r²SCAN gives BaZr₂S₄ in Cmcm, no. 63 an E above hull of 67 meV atom⁻¹, a cohesive energy per atom of 5.60 eV per atom, a DOS at the Fermi level of 0.31 per eV per atom, a bare electronic specific heat coefficient γ of 5.18 mJ/(mol K²) and a density ρ of 4.69 g cm⁻³.
PBEsol+DMFT gives Mg6NiPtPd4 in I4/mmm (+1.6% uniaxial strain along [001], other dimensions held) a Sommerfeld coefficient γ of 9.14 mJ/(mol K²).
r2SCAN+U predicts that FeCrV4O12 in C2 has a heat capacity C_v at 50 K of 41 J/(mol K), a heat capacity C_v at 100 K of 126 J/(mol K), a heat capacity C_v at 200 K of 254 J/(mol K), a heat capacity C_v at 298 K of 324 J/(mol K), a heat capacity C_v at 600 K of 407 J/(mol K) and a heat capacity C_v at 1000 K of 432 J/(mol K).
r²SCAN predicts that Mg₃MoO₆ in R3, no. 146 has a heat capacity C_v at 50 K of 13 J/(mol K), a heat capacity C_v at 100 K of 57 J/(mol K), a heat capacity C_v at 200 K of 139 J/(mol K), a heat capacity C_v at 298 K of 183 J/(mol K), a heat capacity C_v at 600 K of 229 J/(mol K) and a heat capacity C_v at 1000 K of 242 J/(mol K).
r2SCAN+rVV10 gives Mn₂TeS₆ in C2/m, no. 12 a vibrational contribution to the entropy at 50 K of 20.7 J/(mol K), a vibrational contribution to the entropy at 100 K of 68.4 J/(mol K), a vibrational contribution to the entropy at 200 K of 170.1 J/(mol K), a vibrational contribution to the entropy at 298 K of 246.6 J/(mol K), a vibrational contribution to the entropy at 600 K of 395.1 J/(mol K) and a vibrational contribution to the entropy at 1000 K of 508.5 J/(mol K).
r2SCAN+rVV10 predicts that FrHfCl₁₄ in P1, no. 1 has an E above hull of 81 meV atom⁻¹, a DOS at the Fermi level of 0.49 per eV per atom, a bare electronic specific heat coefficient γ of 18.4 mJ/(mol K²), a density ρ of 3.09 g cm⁻³ and an E_form (SOC) of -1.045 eV per atom.
r²SCAN predicts that Ba₂CuAu₆In in C2/m, no. 12 has an E above hull of 77 meV atom⁻¹, a cohesive energy per atom of 3.59 eV per atom, a DOS at the Fermi level of 0.39 per eV per atom, a bare electronic specific heat coefficient γ of 9.2 mJ/(mol K²), a density ρ of 10.59 g cm⁻³ and an E_form (SOC) of -0.489 eV per atom.
PBEsol+DMFT predicts that the (10-10) surface of Ti2Cu3Si in P63/mmc (8.4 Å film) has a Sommerfeld coefficient γ of 37.524 mJ/(mol K²).
PBEsol predicts that La₆Al₂CO in Fm3̄m, no. 225 has an average linear CTE at 300 K of 7.481 ppm/K, a Grüneisen coefficient at a temperature of 300 K of 0.983, a molar heat capacity at constant pressure and 300 K of 240.4 J/(mol K) and a S_298.15 of 391.2 J/(mol K).
r²SCAN gives Pu₃As₂N₂ in C2/m, no. 12 an E above hull of 9 meV atom⁻¹, a cohesive energy per atom of 4.92 eV per atom, a DOS at the Fermi level of 0.52 per eV per atom, a bare electronic specific heat coefficient γ of 8.54 mJ/(mol K²), a density ρ of 10.93 g cm⁻³ and an E_form (SOC) of -1.397 eV per atom.
r2SCAN+U predicts that Ca₃CeV₄O₁₂ in Pm, no. 6 has an E above hull of 0.0 meV atom⁻¹, a DOS at the Fermi level of 0.18 per eV per atom, a bare electronic specific heat coefficient γ of 8.2 mJ/(mol K²) and a density ρ of 4.93 g cm⁻³.
r²SCAN predicts that CrNiPd4 in C2/m has an E above hull of 51 meV atom⁻¹, a cohesive energy per atom of 4.15 eV per atom, a DOS at the Fermi level of 0.87 per eV per atom, a bare electronic specific heat coefficient γ of 12.24 mJ/(mol K²) and a density ρ of 10.45 g cm⁻³.
r²SCAN predicts that SrCuSn₆ in P4/mmm, no. 123 has an E above hull of 167 meV atom⁻¹, a cohesive energy per atom of 3.22 eV per atom, a DOS at the Fermi level of 0.45 per eV per atom, a bare electronic specific heat coefficient γ of 8.40 mJ/(mol K²), a density ρ of 6.32 g cm⁻³ and an E_form (SOC) of -0.064 eV per atom.
r²SCAN gives Sr2Mg3 in Cmce an E above hull of 65 meV atom⁻¹, a cohesive energy per atom of 1.78 eV per atom, a DOS at the Fermi level of 0.74 per eV per atom, a bare electronic specific heat coefficient γ of 8.75 mJ/(mol K²) and a density ρ of 2.31 g cm⁻³.
PBEsol+DMFT at 600 K with a fixed double counting predicts that ScVGe in I4/mmm, no. 139 (double counting: fixed, bands: pbesol, kelvin: 600) has a minimum of the magnetic-ion character at the VBM and at the CBM (DMFT, 0 if gapless or if the gap is set by a wide band) of 0.00 % and an electronic heat capacity coefficient by DMFT of 14.1 mJ/(mol K²).
r2SCAN+rVV10 predicts that a-Si₂₆.₇B₁₄.₄O₂₆.₅N₃₂.₄ (remark: a learned potential made the glass) has a vibrational entropy S_vib at 300 K of 1.29 k_B per atom and a zero-point vibrational energy of 119 meV atom⁻¹.